[r2SCAN+rVV10] Ta2Se3S6 in P-1: ΔE_hull = 86 meV per atom, E_coh = 4.55 eV per atom, ρ = 4.68 g/cc, formation energy with SOC = -0.613 eV per atom
[r2SCAN+U] vanadyl difluoride in Cc: ΔE_hull = 19 meV per atom, ρ = 3.52 g/cc; vs expt.: VOF2 (phase not stated): density 3.396 g/cm³ (293 K, pycnometry)
[r2SCAN+rVV10] Rb2AgPS4 in P-1: ΔE_hull = 0.0 meV per atom, E_coh = 3.48 eV per atom, ρ = 3.41 g/cc
[r2SCAN+U] PuTiO5 in C2/m: ΔE_hull = 147 meV per atom, ρ = 6.85 g/cc
[r2SCAN] K2WO2(P2O7) in C2/c: ΔE_hull = 0.0 meV per atom, E_coh = 5.43 eV per atom, ρ = 3.65 g/cc, formation energy with SOC = -2.429 eV per atom
[r2SCAN+rVV10] KZnSbS3 in P21/m: ΔE_hull = 57 meV per atom, E_coh = 3.29 eV per atom, ρ = 3.37 g/cc, formation energy with SOC = -0.842 eV per atom
[r2SCAN+rVV10] C18H16O2 in P2_1/c: ΔE_hull = 176 meV per atom, E_coh = 5.16 eV per atom, ρ = 1.41 g/cc
[r2SCAN+U] MnPaTiO6 in C2/c: ΔE_hull = 195 meV per atom, ρ = 6.52 g/cc, formation energy with SOC = -3.018 eV per atom
[r2SCAN+rVV10] C12H14Cl2N2O8 in P-1: ΔE_hull = 636 meV per atom, E_coh = 4.33 eV per atom, ρ = 1.72 g/cc
[r2SCAN+U] Li3CuFe2O6 in C2/m: ΔE_hull = 24 meV per atom, ρ = 4.51 g/cc
[r2SCAN+U+rVV10] Rb2KCrBr6 in P21/c: ΔE_hull = 25 meV per atom, ρ = 3.71 g/cc
[r2SCAN] Rb2TlRhF6 in Fm-3m: ΔE_hull = 11 meV per atom, E_coh = 3.80 eV per atom, ρ = 5.23 g/cc, formation energy with SOC = -2.356 eV per atom
[r2SCAN+U] MgFeF4 in P-1: ΔE_hull = 74 meV per atom, ρ = 3.74 g/cc
[r2SCAN+U] NaCuCrCl6 in C2: ΔE_hull = 28 meV per atom, ρ = 2.87 g/cc
[r2SCAN+U+rVV10] Rb3V2Br9 in P6_3/mmc: ΔE_hull = 0.0 meV per atom, ρ = 4.15 g/cc
[r2SCAN] Ba2YbNbO6 in Fm-3m: ΔE_hull = 0.0 meV per atom, E_coh = 6.26 eV per atom, ρ = 7.13 g/cc, formation energy with SOC = -3.316 eV per atom
[r2SCAN+rVV10] LiRuCl2F4 in P-42_1m: ΔE_hull = 1 meV per atom, E_coh = 3.76 eV per atom, ρ = 3.58 g/cc
[r2SCAN+U] Ca2Mo3O8 in P63mc: ΔE_hull = 84 meV per atom, ρ = 4.60 g/cc
[r2SCAN+U+rVV10] CuMg2Cl6 in C2/m: ΔE_hull = 27 meV per atom, ρ = 2.78 g/cc
[r2SCAN] Sr2InTaO6 in P2_1/c: ΔE_hull = 0.0 meV per atom, E_coh = 6.08 eV per atom, ρ = 7.01 g/cc, formation energy with SOC = -2.975 eV per atom
[r2SCAN+U] Fr2CeAgCl6 in Fm-3m: ΔE_hull = 0.0 meV per atom, ρ = 4.56 g/cc
[r2SCAN+rVV10] CsPaOS2 in P2_1/m: ΔE_hull = 39 meV per atom, E_coh = 5.65 eV per atom, ρ = 5.01 g/cc, formation energy with SOC = -2.331 eV per atom
[r2SCAN] Ac2IrO6 in P2_1/c: ΔE_hull = 0.0 meV per atom, E_coh = 5.95 eV per atom, ρ = 8.67 g/cc, formation energy with SOC = -2.485 eV per atom
[r2SCAN+rVV10] HfSeS in C2/m: ΔE_hull = 12 meV per atom, E_coh = 5.82 eV per atom, ρ = 6.52 g/cc, formation energy with SOC = -1.661 eV per atom
[r2SCAN+rVV10] RbAgZnSe2 in Cmme: ΔE_hull = 28 meV per atom, E_coh = 3.04 eV per atom, ρ = 5.13 g/cc
[r2SCAN+U] Tl2AgCu2F7 in I4/mmm: ΔE_hull = 37 meV per atom, ρ = 7.17 g/cc, formation energy with SOC = -1.741 eV per atom
[r2SCAN+rVV10] Cs2YbBrCl3 in I4mm: ΔE_hull = 10 meV per atom, E_coh = 3.76 eV per atom, ρ = 4.16 g/cc, formation energy with SOC = -2.430 eV per atom
[r2SCAN+rVV10] C15H10O3 in Cc: ΔE_hull = 215 meV per atom, E_coh = 5.44 eV per atom, ρ = 1.50 g/cc
[r2SCAN+U] Ba2LaCu2NbO8 in I4/mcm: ΔE_hull = 0.0 meV per atom, ρ = 6.65 g/cc
[r2SCAN+U] Cu2SnV3(PO4)6 in P1: ΔE_hull = 29 meV per atom, ρ = 3.62 g/cc, formation energy with SOC = -2.272 eV per atom
[r2SCAN] magnesium plumbide in Fm-3m: ΔE_hull = 0.0 meV per atom, E_coh = 2.25 eV per atom, ρ = 5.33 g/cc, formation energy with SOC = -0.190 eV per atom; vs expt.: density 5.1 g/cm³ (antifluorite), formation enthalpy -12.6 kcal/mol
[r2SCAN+rVV10] Ca3Cu2Br8 in C2/m: ΔE_hull = 31 meV per atom, E_coh = 3.73 eV per atom, ρ = 3.91 g/cc